With DFT-HSE06, we obtain for Zn in place of Ga at the interface of HfN(111) on GaN(0001) (2.85×10¹⁴ per cm²) (remark: another sort of site lies lower; the reference site may not be converged; a lone dopant may differ; an idealized interface; the same calculation in r2SCAN failed its lab check on Si and Ge) an E(solute at interface) − E(solute in bulk GaN) of -1.47 eV. With DFT-r2SCAN, we obtain for Al in place of Ge or Si at the interface of Ge on Si(110) (0.8×10¹⁴ per cm²) an energy of segregation from the silicon interior to the interface of -0.53 eV and an energy of segregation from the germanium interior to the interface of 0.04 eV. With DFT-r2SCAN, we obtain for interstitial Li at the Si/Si0.75Ge0.25(001) interface (0.83×10¹⁴ per cm²) (remark: the alloy is an ordered stand-in) an E(solute at interface) − E(solute in bulk Si0.75Ge0.25) of 0.00 eV and an energy of segregation from the silicon interior to the interface of -0.03 eV. Calculations on S in place of As at the interface of In0.25Ga0.75As on GaAs(001) (0.78×10¹⁴ per cm²) with DFT-r2SCAN yield an E(solute at interface) − E(solute in bulk GaAs) of -0.17 eV and an E(solute at interface) − E(solute in bulk In0.25Ga0.75As) of 0.05 eV.